zinc-blende BeS (F-43m) was studied in DFT-PBEsol, where its volume of the conventional unit cell (Z = 4) equals 113.5 Å³.

Within DFT-r2SCAN, orthorhombic FeLiS2 (Pna2_1, No. 33) is found to have a volume of the conventional unit cell of 317.9 Å³ and a number of formula units Z of 4.

monoclinic Zn2Cd3MgTe2S4 (Cm, No. 8) was studied in DFT-PBEsol, where its unit-cell volume (Z = 2) equals 603.8 Å³ and its volume per atom equals 25.16 Å³.

Within r2SCAN+rVV10, monoclinic SnPtS2Se (C2/m, No. 12) is found to have a cell volume V of 491.7 Å³ and a number of formula units Z of 4.

Within DFT-HSE06, Cu2Sb-type MnAlGe (P4/nmm) (remark: doubtful) is found to have a cell volume V of 99.31 Å³ and a number of formula units Z of 2.

Within DFT-r2SCAN, hexagonal Fe3VSc2 (P6_3/mmc, No. 194) is found to have a unit cell volume (12 atoms) of 183.1 Å³ and a volume per atom of 15.26 Å³.

Within DFT-r2SCAN, Pt2CoPdNi4Si4 (Pmm2) is found to have a volume of the conventional unit cell (Z = 1) of 146.5 Å³.

Within DFT-r2SCAN, orthorhombic Ga5Rh2Ba (Immm, No. 71) is found to have a conventional cell volume (16 atoms) of 316.6 Å³.

Within DFT (LDA), rhombohedral LaCsS2 (R3m, No. 160) is found to have a cell volume (hexagonal axes) of 367.3 Å³ and a number of atoms in the cell of 12.

Within DFT (LDA), tetragonal Ca5STe4 (I-4m2, No. 119) is found to have a unit cell volume of 698.8 Å³ and a number of formula units Z of 2.

tetragonal AlCuBaSi2 (I-4m2, No. 119) was studied in DFT-r2SCAN, where its unit cell volume equals 198.4 Å³, its number of atoms in the cell equals 10 and its volume per atom equals 19.84 Å³.

Ga6P3AsSb2 (Pm) was studied in SevenNet-0 (machine-learned potential), where its cell volume V (Z = 1) equals 285.4 Å³.

Within DFT-r2SCAN, tetragonal Ga4N2PAs (P-42m, No. 111) is found to have a cell volume V of 127.5 Å³ and a number of formula units Z of 1.

Within rigid-ion Morse (force field), monoclinic Sn2GeSiO8 (Pm, No. 6) is found to have a conventional cell volume of 124.5 Å³, a number of formula units Z of 1 and a volume per atom of 10.37 Å³.

Within DFT-PBE, orthorhombic Ga6Mn6Y (Immm, No. 71) is found to have a volume of the conventional unit cell of 384.5 Å³, a number of atoms in the cell of 26 and a volume per atom of 14.79 Å³.

Within DFT-PBE, trigonal SbGaNAs (P3m1, No. 156) is found to have a volume of the conventional unit cell of 164.9 Å³ and a number of formula units Z of 2.

monoclinic Ni3PdTi2HfP4 (Pm, No. 6) was studied in DFT-PBEsol, where its unit-cell volume equals 152.7 Å³, its number of formula units Z equals 1 and its volume per atom equals 13.89 Å³.

cubic perovskite CrKF3 was studied in PET-OMat-S (machine-learned potential), where its cell volume equals 76.08 Å³ and its number of formula units Z equals 1.

Within DFT-r2SCAN, hexagonal SnRh (P6_3/mmc, No. 194) is found to have a cell volume V (Z = 2) of 76.16 Å³ and a volume per atom of 19.04 Å³.

W3Ru4Ti (I4/mmm) was studied in r2SCAN+rVV10+SOC, where its unit-cell volume equals 234.7 Å³ and its number of atoms in the cell equals 16.

Within PET-OMAD-S (machine-learned potential), HgGa4As4S (R3m) is found to have a unit-cell volume (hexagonal axes, 30 atoms) of 694.6 Å³.

Within DFT-r2SCAN, cubic In2Ti6O (Fm-3m, No. 225) is found to have a cell volume V of 577.8 Å³ and a number of formula units Z of 4.

As4O3S3 (C2) was studied in PBE+D3(BJ), where its volume of the unit cell equals 402.4 Å³ and its number of formula units Z equals 2.

Within DFT-r2SCAN, rhombohedral Mg11Y2Li6 (R-3m, No. 166) is found to have a conventional cell volume (hexagonal axes) of 1290 Å³ and a number of atoms in the cell of 57.

tetragonal Cd5S4Te (I4/m, No. 87) was studied in SevenNet-l3i5 (machine-learned potential), where its conventional cell volume equals 451.3 Å³ and its number of formula units Z equals 2.

Within r2SCAN+D3(BJ), CaRe2O8 (C2/m) is found to have a unit-cell volume (Z = 2) of 346.8 Å³ and a volume per atom of 15.76 Å³.

AuZn2 (Fm-3m) was studied in DFT-PBEsol, where its unit cell volume (12 atoms) equals 215.2 Å³ and its volume per atom equals 17.93 Å³.

Within r2SCAN+rVV10, cubic Au2ScCa (Fm-3m, No. 225) is found to have a volume of the unit cell (16 atoms) of 331.5 Å³.

tetragonal BeZn4S5 (I-4m2, No. 119) was studied in DFT-r2SCAN, where its unit cell volume (Z = 2) equals 369.6 Å³.

LiYbAg2Sb2 (P-3m1) was studied in DFT-PBEsol, where its conventional cell volume (6 atoms) equals 127.6 Å³ and its volume per atom equals 21.27 Å³.

Hf3ZrS8 (R-3m) was studied in r2SCAN+D3(BJ), where its unit cell volume (hexagonal axes) equals 821.4 Å³ and its number of formula units Z equals 3.

hexagonal Al2PtIrMg4 (P-6m2, No. 187) was studied in LAK, where its conventional cell volume (Z = 1) equals 141.4 Å³ and its volume per atom equals 17.67 Å³.